compound  symmetry  system  measured  functional  theoretical band gap [eV]
RbBr  R3m  -  RbBr (rocksalt, Fm-3m): band gap 7.4 eV  r2SCAN meta-GGA  4.75
tetragonal TlInSe2  I4/mcm  on the r2SCAN+rVV10 structure  band gap 1.1 eV  HISS  1.25
Cd3PBrI2  #6  +0.75% axial strain in the [010] direction  -  GGA-PBEsol  1.28
Li2MgCdHfO5  #5  -  -  HSE06 hybrid DFT  4.70
C8H8N4O2  #14  -  -  HSE06+D3  5.62
Pt2ScO6  #162  -  -  HSE06 hybrid DFT  0.00
Rb2NaRhI4Br2  #12  -  -  DFT-LDA  1.15
LaPtGa2  #65  (010)-plane biaxial strain: -3%  -  r2SCAN meta-GGA  0.00
Ca2Ni3Pt  #166  -  -  r2SCAN meta-GGA  0.00
Li2WS4  #121  -  -  vdW-DF2  1.67
La2In(001) slab  #62  thickness t = 19.5 Å  -  HSE12  0.00
Ti2V4Al3N3  C2/c  -  -  r2SCAN meta-GGA  0.00
SrAmVO4  #107  -  -  HSE06 hybrid DFT  0.59
C12H22Cl2CoN2O12  #2  -  -  HSE06 hybrid DFT  3.87
KVOBr3Cl  #1  ε_biax = +1.5% in the (001) plane, all other strains zero  -  GLLB-SC  1.66
Sc4Hf2TlIn  #123  (001)-plane biaxial strain: +1.5%  -  HSE06 hybrid DFT  0.00